{"formula": "MgSeTe4Zn4", "sg": "I-4", "xc": "DFT (LDA)", "mean electron effective mass [electron masses]": 0.09}
{"formula": "wolframite-type FeO4V", "sg": "P2/c", "xc": "r2SCAN+U and HSE06", "highest polar longitudinal frequency [cm-1]": 885}
{"formula": "CaF2-type NiSi2", "xc": "DFT (r2SCAN)", "electrons per atom (filled shells, Ni 3d)": 8.8, "band centre from the Fermi level (filled shells, Ni 3d) [eV]": -4.00, "electrons per atom (filled shells, Si 3p)": 2.8, "band centre from the Fermi level (filled shells, Si 3p) [eV]": -5.48}
{"formula": "Cu2HgSiTe3S", "sg": "Cm", "case": "electrons", "xc": "HSE06 + SOC", "Seebeck coefficient at 600 K (doping 1e+18 per cm³) [μV/K]": -398, "Seebeck coefficient at 600 K (doping 1e+19 per cm³) [μV/K]": -216, "Seebeck coefficient at 600 K (doping 1e+20 per cm³) [μV/K]": -89}
{"formula": "BiO6SbSr", "sg": "P-31c", "case": "calculated at 300 K", "xc": "DFT (r2SCAN)", "median speed (heat carriers along the worst direction) [km/s]": 1.5, "median lifetime (heat carriers along the worst direction) [ps]": 18}
{"formula": "Sn2BiTe (tin bismuth telluride)", "sg": "R-3m", "xc": "r2SCAN+rVV10", "density [g/cm³]": 7.70, "energy above competing phases [meV/atom]": 88, "cohesive energy [eV/atom]": 3.05, "states at Fermi level [per eV per atom]": 0.60}
{"formula": "La4PtAl12", "sg": "Im-3m", "xc": "DFT (r2SCAN)", "states at Fermi level with spin-orbit coupling [per eV per atom]": 0.22, "cohesive energy with spin-orbit coupling [eV/atom]": 4.28}
{"formula": "Ag2AsO6V", "sg": "P-1", "case": "As vacancy", "xc": "r2SCAN with HSE06 band edges", "transition level above valence band (-4/-5) [eV]": 2.63, "transition level below conduction band (-4/-5) [eV]": 0.27}